Computed values

compound	symmetry	functional	result
Ge1 O4 Sn1	Cmmm, no. 65	r²SCAN	unit-cell volume 128.6 Å³; number of formula units Z 2; volume per atom 10.72 Å³
Ac3V2N6	I4/mmm	r²SCAN	volume of the unit cell 329.1 Å³; number of formula units Z 2
Ag1 Au2 Ba1 Zn1	I-4m2, no. 119	r2SCAN+SOC	unit cell volume (10 atoms) 235.3 Å³
O7 Sn4	P42/m, no. 84	r2SCANh	unit cell volume 581.7 Å³; number of atoms in the cell 44; volume per atom 13.22 Å³
Br1 F1 K2	R-3m, no. 166	HSE06	unit cell volume (hexagonal axes) 326.1 Å³; number of formula units Z 3
Ca1 Se1 Sr5 Te5	Cm, no. 8	PET-MAD-S 1.6+D3(BJ) (machine-learned potential)	cell volume 835.7 Å³; number of atoms in the cell 24
Cu1 F6 Ga1 K1	Pnma, no. 62	r2SCAN+U	unit cell volume (Z = 4) 479.9 Å³; volume per atom 13.33 Å³
As2 In5 P3	R3m, no. 160	PBEsol	conventional cell volume (hexagonal axes) 793.4 Å³; number of formula units Z 3
rock-salt CrTe	-	PBEsol	unit-cell volume (Z = 4) 178.0 Å³
C1 N1 Nb1 V1	P3m1, no. 156	PET-MAD-S 1.6 (machine-learned potential)	volume of the unit cell 39.43 Å³; number of formula units Z 1
Mo1 Ta1	I41/amd, no. 141	EAM (force field)	conventional cell volume 266.2 Å³; number of atoms in the cell 16; volume per atom 16.63 Å³
N1 Nb1 Zr1	P3m1, no. 156	r²SCAN	cell volume 44.63 Å³; number of atoms in the cell 3
C14H14N4O4	P-1, no. 2	rVV10	unit-cell volume 331.7 Å³; number of atoms in the cell 36; volume per atom 9.213 Å³
KNbBr6	F-43m	r²SCAN	cell volume V (32 atoms) 1167 Å³; volume per atom 36.46 Å³
Al1 In3 Sb1 Te3	Immm, no. 71	PET-MAD-S 1.6 (machine-learned potential)	conventional cell volume 451.4 Å³; number of formula units Z 2
Bi2 Ni1 Se5 Sr1	Pnma, no. 62	r²SCAN	volume of the conventional unit cell (36 atoms) 946.4 Å³
Ga2TaNbO8	P2	PBEsol	unit cell volume (12 atoms) 127.2 Å³
Be13 Sn1 Te14	P3m1, no. 156	r2SCAN+rVV10	unit cell volume (28 atoms) 649.0 Å³
Ti2NiZn5	I4/mmm	r2SCAN+rVV10	volume of the unit cell (16 atoms) 219.2 Å³
S1 Se1 Sr2	P4/mmm, no. 123	r²SCAN	volume of the unit cell 117.2 Å³; number of formula units Z 1
NbWTe4	Cm	rev-vdW-DF2	cell volume 309.9 Å³; number of atoms in the cell 12
Ni1 Pt1 W2	P4/mmm, no. 123	EAM (force field)	volume of the conventional unit cell 60.96 Å³; number of formula units Z 1
As3 In5 P2	R3m, no. 160	GFN1-xTB (tight binding)	unit cell volume (hexagonal axes) 822.9 Å³; number of formula units Z 3
O7 Sr3 Zr2	I4/mmm, no. 139	PBE	unit-cell volume (24 atoms) 365.6 Å³